First-principles data

rhombohedral Cr2MoFe in R-3m by MACE-MPA-0 (machine-learned potential) -> cell volume (hexagonal axes) 156.1 Å³, number of atoms in the cell 12
tetragonal Np2Pd2In in P4/mbm by hybrid DFT (HSE06) (remark: not the ground state) -> cell volume 235.1 Å³, number of formula units Z 2, volume per atom 23.51 Å³
monoclinic Lu2BrClI4 in Pm by PET-OMat-S+D3(BJ) (machine-learned potential) -> cell volume 276.9 Å³, number of formula units Z 1
InGaP2 in P3m1 by DFT (LDA) -> cell volume 89.15 Å³, number of formula units Z 1, volume per atom 22.29 Å³
rhombohedral Ni3TeO6 in R3 by r2SCAN+U -> cell volume (hexagonal axes, 30 atoms) 312.9 Å³, volume per atom 10.43 Å³
triclinic Ag2HPS4 in P1 by PET-OMat-S (machine-learned potential) -> cell volume (8 atoms) 167.8 Å³
Hf2FeIr2CuGa2 in P-4m2 by DFT (r2SCAN) -> cell volume 121.0 Å³, number of formula units Z 1
tetragonal Ti2ZnGe in P4/mmm by HSEsol -> cell volume 59.10 Å³, number of formula units Z 1